First-principles data

Bi₂Ru₂O₇(100) deposited on HfO₂(010) (Pbca) by r²SCAN+rVV10 => shortest interatomic distance across the interface 2.03 Å
HfIr₃(111) deposited on HfS₂(0001) by r²SCAN+rVV10 => shortest interatomic distance across the interface 2.29 Å, interface dipole potential step ΔV -0.26 eV
Ru(10-10) deposited on ZnCN₂(110), lattice match 2 by r²SCAN+rVV10 => shortest interatomic distance across the interface 2.14 Å, interface dipole potential step ΔV -0.0441 eV